{"compound": "SrMgO₂", "space_group": "P3₁21", "method": "r2SCAN", "cell volume V (Z = 3) [Å³]": 183.6}
{"compound": "InMoO₆", "space_group": "P-1", "method": "r2SCAN+rVV10", "cell volume V [Å³]": 467.2, "number of atoms in the cell": 32, "volume per atom [Å³]": 14.60}
{"compound": "TiFe₃Al₂", "space_group": "P4/mmm", "method": "PET-OMat-S (machine-learned potential)", "cell volume V (6 atoms) [Å³]": 73.74, "volume per atom [Å³]": 12.29}
{"compound": "alpha-WSi₂", "method": "PBE", "cell volume V [Å³]": 82.06, "number of formula units Z": 2}
{"compound": "Y₄MgS₇", "space_group": "C2/m", "method": "r2SCAN", "cell volume V [Å³]": 537.4, "number of formula units Z": 2}
{"compound": "RaHfO₃", "space_group": "Pm-3m", "method": "HSE06", "cell volume V [Å³]": 74.80, "number of atoms in the cell": 5}
{"compound": "fluorite-type GeO₂", "method": "PBEsol", "cell volume V (Z = 4) [Å³]": 108.9}
{"compound": "CsRbK₂Pt₂Te₄", "space_group": "C2", "method": "MACE-MPA-0 (machine-learned potential)", "cell volume V [Å³]": 724.0, "number of formula units Z": 2}